Calculated properties

KCaBeF5 (C2/c) | r²SCAN + SOC | energy separation of the spin-split valence bands 0.00 meV | coefficient α of the SOC-induced valence-band spin splitting 0.00 eV Å | conduction-band spin splitting 0.00 meV | spin-splitting coefficient α_CB 0.00 eV Å
bismuth diselenide (C2/m) | r²SCAN + SOC | energy separation of the spin-split valence bands 0.00 meV | coefficient α of the SOC-induced valence-band spin splitting 0.00 eV Å | conduction-band spin splitting 0.00 meV | spin-splitting coefficient α_CB 0.00 eV Å
BaSiAs2O8 (C2/m) | r²SCAN + SOC | energy separation of the spin-split valence bands 0.00 meV | coefficient α of the SOC-induced valence-band spin splitting 0.00 eV Å | conduction-band spin splitting 0.00 meV | spin-splitting coefficient α_CB 0.00 eV Å
K2PbC2O6 (R-3m) | r²SCAN + SOC | energy separation of the spin-split valence bands 0.00 meV | coefficient α of the SOC-induced valence-band spin splitting 0.00 eV Å | conduction-band spin splitting 0.00 meV | spin-splitting coefficient α_CB 0.00 eV Å
Re2AgTlO8 (C2/m) | r²SCAN + SOC | energy separation of the spin-split valence bands 0.00 meV | coefficient α of the SOC-induced valence-band spin splitting 0.00 eV Å | conduction-band spin splitting 0.00 meV | spin-splitting coefficient α_CB 0.00 eV Å
HfK4O4 (P-1) | r²SCAN + SOC | energy separation of the spin-split valence bands 0.00 meV | coefficient α of the SOC-induced valence-band spin splitting 0.00 eV Å | conduction-band spin splitting 0.00 meV | spin-splitting coefficient α_CB 0.00 eV Å
Au3KCs2As2 (R-3m) | r²SCAN + SOC | energy separation of the spin-split valence bands 0.00 meV | coefficient α of the SOC-induced valence-band spin splitting 0.00 eV Å | conduction-band spin splitting 0.00 meV | spin-splitting coefficient α_CB 0.00 eV Å
ordered CdSiAs1.5P0.5 (C2) | r²SCAN + SOC | energy separation of the spin-split valence bands 8 meV | coefficient α of the SOC-induced valence-band spin splitting 0.30 eV Å | conduction-band spin splitting 0.00 meV | spin-splitting coefficient α_CB 0.08 eV Å